DFT results

We ran r2SCAN+SOC on PbS (space group P6₃/mmc, hexagonal) and found that its conventional cell volume is 106.7 Å³, its number of atoms in the cell is 4 and its volume per atom is 26.67 Å³.
We ran r2SCAN on In₅PdCo₄ (space group P4/mmm, tetragonal) and found that its conventional cell volume (10 atoms) is 157.3 Å³.
We ran r2SCAN+U on NaYPuCl6 (space group P-31c) and found that its conventional cell volume (Z = 2) is 517.7 Å³.
We ran PET-OMat-S (machine-learned potential) on C15 HfV2 (space group Fd-3m) and found that its conventional cell volume is 390.6 Å³, its number of formula units Z is 8 and its volume per atom is 16.28 Å³.
We ran TM on OsO3 (space group P6/mmm) and found that its conventional cell volume is 42.23 Å³, its number of atoms in the cell is 4 and its volume per atom is 10.56 Å³.
We ran PBEsol on Al and found that its conventional cell volume (4 atoms) is 64.63 Å³.
When Al₁₁Cu₆Ag₆TlS₂₄ (space group P1, triclinic) is calculated with r2SCANh, the conventional cell volume (48 atoms) is 964.8 Å³.
We ran PBE on Zr3Si3N8 (space group P-6) and found that its conventional cell volume (Z = 1) is 194.0 Å³.
We ran optB88-vdW on B₂NAs (space group Cmm2, orthorhombic) and found that its conventional cell volume is 113.9 Å³ and its number of atoms in the cell is 8.
When GaSiP (space group R3m) is calculated with optB88-vdW, the conventional cell volume (hexagonal axes, Z = 6) is 375.2 Å³ and the volume per atom is 20.85 Å³.
We ran r2SCAN on Sc₃N (space group P3̄m1, trigonal) and found that its conventional cell volume is 145.4 Å³, its number of atoms in the cell is 8 and its volume per atom is 18.18 Å³.
We ran r2SCAN on Ta₄GeC₂S (space group P6̄m2, hexagonal) and found that its conventional cell volume (8 atoms) is 111.0 Å³ and its volume per atom is 13.88 Å³.
We ran r2SCAN on Cu₄Ag₃ (space group I4/mmm, tetragonal) and found that its conventional cell volume (Z = 2) is 195.5 Å³.
We ran PBEsol on rock-salt LuBi (space group Fm-3m) and found that its conventional cell volume (Z = 4) is 230.4 Å³.
We ran PBE on CoSr₂N₂ (space group I4/mmm, tetragonal) and found that its conventional cell volume (Z = 2) is 183.6 Å³.
When K₇As₃ (space group R3̄m, rhombohedral) is calculated with HSE06, the conventional cell volume (hexagonal axes) is 2129 Å³ and the number of formula units Z is 6.